Calculated properties

CaLa2Zn in P4/mmm, #123 by PET-OMat-S (machine-learned potential) -> volume of the conventional unit cell (4 atoms) 135.1 Å³
ZrTi2Ni2 in P4/mbm, #127 by r2SCAN -> conventional cell volume 153.3 Å³, number of formula units Z 2
TaVO5 in P21/m, #11 by r2SCAN -> unit cell volume (14 atoms) 180.7 Å³
Ni2PdO4 in Cmmm by r2SCAN -> conventional cell volume 147.5 Å³, number of formula units Z 2
gamma′-V2O5 in Pnma by r2SCAN -> unit-cell volume (Z = 4) 378.0 Å³
Gd4Mo4O11 in Pbam, #55 by r2SCAN -> cell volume V 994.1 Å³, number of atoms in the cell 76
LaNi2Si2 in I4/mmm by r2SCAN (remark: doubtful) -> unit cell volume (10 atoms) 162.7 Å³
Sc3In2GaN6 in Amm2, #38 by BEEF-vdW -> cell volume 286.2 Å³, number of atoms in the cell 24